Computed values

- Ra2CaSi (P4/nmm): r2SCAN meta-GGA calculated energy gap 0.00 eV
- CaMgCdN2 (P3m1): r2SCAN meta-GGA calculated energy gap 0.74 eV